Crystal, Space group, Theory, Energy above hull [meV/atom], Cohesive energy [eV/atom], States at Fermi level [per eV per atom], Unenhanced Sommerfeld coefficient [mJ/(mol K²)], Density [g/cm³], Formation energy with spin-orbit coupling [eV/atom]
Au3LaGe, "Cm, #8", r2SCAN, 34, 4.24, 0.42, 5.00, 12.26, -0.636
In2Ir3Ti2, "R-3m, #166", r2SCAN, 0.0, 5.79, 0.36, 5.88, 12.35, -0.707